Calculated properties

r2SCAN gives Li2Al2Si4O11(OH)2·H2O [P1] a shear modulus of 35.6 GPa, a Young's modulus of 86.3 GPa, a Poisson ratio of 0.21, a density of 2.33 g/cm³, a hydrostatic bulk modulus of 48.5 GPa and a universal anisotropy index of 1.1. As measured, Li2Al2Si4O11(OH)2·H2O (P1) has a density of 2.28 g/cm³ (bikitaite, calculated from X-ray cell). HSE06 predicts that Cs2F5Ga [P4/mmm] has a calculated band gap of 7.69 eV. r2SCAN gives Ba2CaCuF14Ga2 [C2/c] a rms displacement along one axis at 0 K (Ba) of 0.039 Å, a rms displacement along one axis at 0 K (Ca) of 0.048 Å, a rms displacement along one axis at 0 K (Cu) of 0.043 Å, a rms displacement along one axis at 0 K (Ga) of 0.039 Å and a rms displacement along one axis at 0 K (F) of 0.065 Å. r2SCAN+D4 gives Al2Cd3Te6 [R3] (remark: doubtful: it includes the strain energy of another functional's geometry) a formation energy of -0.52 eV per atom.